r2SCAN+rVV10 with HSE06 band edges gives the tetragonal La2O2Te(101)/trigonal MgCl2(0001) interface a valence offset (film less substrate) of 5.96 eV and a conduction offset (film less substrate) of 1.57 eV. r2SCAN+rVV10 gives P-4m2 AlGaAs2(001) [zincblende (100)] on F-43m CuBr(100), fit 2 (remark: not checked against measurements) a valence offset (film less substrate) of -0.73 eV and a conduction offset (film less substrate) of -0.23 eV. r2SCAN+rVV10 with HSE06 band edges gives the orthorhombic Ba2ZnSb2(010)/rhombohedral BaNiF6(10-10) interface a valence offset (film less substrate) of 3.62 eV. r2SCAN+rVV10 with HSE06 band edges predicts that the orthorhombic K2PtS2(001)/rhombohedral BaTiF6(10-10) interface has a valence offset (film less substrate) of 5.55 eV and a conduction offset (film less substrate) of 1.32 eV. r2SCAN+rVV10 with HSE06 band edges predicts that the rhombohedral Al2O3(01-12)/orthorhombic ScAlN2(010) [wurtzite (10-10)] interface has a valence offset (film less substrate) of -2.07 eV and a conduction offset (film less substrate) of 1.92 eV. HSE06 hybrid DFT gives the tetragonal AgGaSe2(101)/chalcopyrite MgGeAs2(101) interface, lattice match 2 (remark: this method missed its lab check) a valence offset (film less substrate) of -0.27 eV and a conduction offset (film less substrate) of -0.40 eV. HSE06 hybrid DFT gives the tetragonal AgInS2(103)/tetragonal CuGaTe2(103) interface (remark: not checked against measurements) a valence offset (film less substrate) of -1.08 eV and a conduction offset (film less substrate) of -0.84 eV. r2SCAN+rVV10 with HSE06 band edges gives the orthorhombic Sb2Se3(100)/cubic InAs(100) interface a valence offset (film less substrate) of -1.08 eV and a conduction offset (film less substrate) of -0.03 eV. r2SCAN+rVV10 gives the cubic AlP(111)A/cubic AlAs(111)B interface, lattice match 4 (remark: not checked against measurements) a valence offset (film less substrate) of -0.67 eV and a conduction offset (film less substrate) of -0.46 eV. r2SCAN+rVV10 with HSE06 band edges predicts that the tetragonal AgGaS2(110)/rhombohedral KHoS2(10-11) interface (remark: 4f levels left out) has a valence offset (film less substrate) of 0.47 eV and a conduction offset (film less substrate) of -0.44 eV. r2SCAN+rVV10 with HSE06 band edges gives the monoclinic Nb2O5(100)/hexagonal MoSe2(0001) interface a valence offset (film less substrate) of -2.91 eV and a conduction offset (film less substrate) of -0.20 eV. r2SCAN+rVV10 with HSE06 band edges predicts that the hexagonal K3As(0001)/rhombohedral SnSb2Te4(0001) interface has a valence offset (film less substrate) of 0.22 eV and a conduction offset (film less substrate) of 0.73 eV. r2SCAN+rVV10 with HSE06 band edges predicts that the tetragonal Ga2AsP(100) [zincblende (110)]/cubic SiGe(110) interface (remark: not checked against measurements) has a valence offset (film less substrate) of -0.47 eV and a conduction offset (film less substrate) of 0.28 eV. r2SCAN+rVV10 with HSE06 band edges predicts that the tetragonal Ga2AsP(112) [zincblende (110)]/zinc-blende ZnTe(110) interface has a valence offset (film less substrate) of 0.18 eV and a conduction offset (film less substrate) of -0.09 eV. r2SCAN+rVV10 with HSE06 band edges gives the cubic BaSe(100)/monoclinic HfO2(11-1) interface a valence offset (film less substrate) of 2.40 eV and a conduction offset (film less substrate) of -0.600 eV. r2SCAN+rVV10 with HSE06 band edges predicts that the orthorhombic Si2N2O(010)/hexagonal BN(0001) interface has a valence offset (film less substrate) of -0.839 eV and a conduction offset (film less substrate) of 0.295 eV.